## tetragonal TaGaAs [P4/nmm]
DFT (r2SCAN) results
ΔH$_f$: -0.39 eV atom⁻¹

## tetragonal Mg$_4$Au$_3$Sb [I4/mmm]
BEEF-vdW results
ΔH$_f$: -0.43 eV atom⁻¹